Computed values

Task: estimate the r2SCAN+rVV10 result for I4/mmm Ca2ZnN2(001) on P42/mnm SnO2(100).
Answer: work of separation 1.06 J/m2, shortest film–substrate distance 2.33 Å and interface dipole (ID) -3.52 eV

Task: estimate the r2SCAN+rVV10 result for a tetragonal YSi2(001)/CaS(100) stack, coincidence cell 2 (remark: this method failed a lab check: work of separation).
Answer: work of separation 0.525 J/m2

Q: What does r2SCAN+rVV10 give for a FeSe2(101)/KN3(112) stack?
A: The work of separation is 0.41 J/m2, the shortest film–substrate distance is 2.00 Å and the interface dipole (ID) is 1.53 eV.

Q: What does r2SCAN+rVV10 give for Ir(001)/ZrSiO4(100) (remark: this method failed a lab check: a work of adhesion's change between two substrates)?
A: The work of separation is 1.27 J/m2, the min(W_sep, 2γ_metal) is 1.27 J/m2 and the contact angle is 130 degrees.

Q: What does r2SCAN+rVV10 give for an AlB2(10-11)/CuAu3(100) stack?
A: The work of separation is 2.73 J/m2, the shortest film–substrate distance is 2.11 Å and the junction contact potential is -0.48 eV.

Task: estimate the r2SCAN+rVV10 result for a Ta2Se3(10-1)/Cu(100) stack, coincidence cell 2.
Answer: work of separation 1.23 J/m2, shortest film–substrate distance 2.36 Å and junction contact potential -0.0507 eV

Task: estimate the r2SCAN+rVV10 result for a FeSe2(101)/Ge(110) stack.
Answer: work of separation 1.34 J/m2 and shortest film–substrate distance 2.39 Å

Q: What does r2SCAN+rVV10 give for a Ni2B(211)/NaAlF4(010) stack (remark: this method failed a lab check: work of separation)?
A: The work of separation is 0.411 J/m2.

Task: estimate the r2SCAN+rVV10 result for a TaSb2(001)/cubic CdS(110) stack (remark: this method failed a lab check: work of separation).
Answer: work of separation 1.79 J/m2

Q: What does r2SCAN+rVV10 give for a MgO(100)/YNiSb(100) stack?
A: The work of separation is 0.80 J/m2, the shortest film–substrate distance is 1.99 Å and the interface dipole (ID) is -1.38 eV.

Task: estimate the r2SCAN+rVV10 result for a cubic TaN(100)/MgTa2O6(100) stack (remark: this method failed a lab check: work of separation).
Answer: work of separation 2.02 J/m2

Task: estimate the r2SCAN+rVV10 result for Fm-3m PrN(100) on P63mc AlN(10-10), fit 2.
Answer: work of separation 1.52 J/m2, shortest film–substrate distance 1.95 Å and interface dipole (ID) -1.87 eV